First-principles data

Crystal	Symmetry	Method	Magnetic moment [μB per formula unit]
Ce2Ni3PtSi4	P-4m2	DFT-r2SCAN	0.00
VPd5	Cmmm	SOGGA	0.48
RuCuZn2	Pm-3m	DFT-PBEsol	0.15
Sc4SbTe3	P63/mmc	r2SCAN+rVV10	0.00